Calculated properties

r²SCAN with HSE06 band edges gives a S vacancy in trigonal Y2O2S (defect formation energy minimized over growth conditions) (remark: further charges may be stable) a formation energy in the +2 charge state with the Fermi level at the valence band maximum of -4.70 eV, a formation energy in the +1 charge state with the Fermi level at the valence band maximum of -2.61 eV and a formation energy in the 0 charge state with the Fermi level at the valence band maximum of 0.37 eV.
r²SCAN predicts that Hf5N4 in I4/m has a CIELAB lightness L* of 85, a CIE 1976 a* coordinate of -6, a CIELAB b* of 6 and a CIE 1976 a,b chroma of 8.
DD-RSH-CAM gives S at the O position in Ge(SeO3)2 in Pa-3 (remark: further charges may be stable) a (2-/-) CTL above the VBM of 6.22 eV and a (2-/-) CTL below the CBM of 0.73 eV.
r²SCAN gives CoFeIn2Th4As2O10 in P-4m2 a density ρ of 7.98 g cm⁻³ and a cohesive energy of 6.39 eV per atom.
r²SCAN gives Bi2CdO4 (bismuth cadmium oxide) in I4_1/amd an average Bader charge of Bi of 1.81 e, an average Bader charge of Cd of 1.32 e and an average Bader charge of O of -1.23 e.
r²SCAN predicts that LuPt2Si2 in P4/nmm has a nearest-neighbour Pt–Si distance of 2.35 Å and a nearest-neighbour Lu–Si distance of 3.10 Å.
r²SCAN predicts that Ta6W5Mn intermetallic in Immm has a modulus of rigidity of 89.3 GPa, a Young's modulus E of 228 GPa, a Poisson's ratio of 0.28 and a density ρ of 17.2 g cm⁻³.
r²SCAN gives SrZnCr2O8 in R-3 (at 300 K) an a-axis phonon thermal conductivity κ_ph of 1.4 W m-1 K-1, a κ_L along b of 1.4 W m-1 K-1 and a κ_L along c of 1.1 W m-1 K-1.